Computed values

Q: What does HSE06 give for AgCu (P4/mmm, #123) (remark: doubtful)?
A: The ⟨v_F⟩ is 15.29 10⁵ m/s.

Task: estimate the r²SCAN+SOC result for Ra4CaS5 (R-3m, #166).
Answer: SO split-off energy 0.21 eV, valence-band spin splitting Δ_v 0.00 meV, valence-band spin-splitting coefficient α 0.00 eV Å, CB spin splitting 0.00 meV and conduction-band spin-splitting coefficient α 0.00 eV Å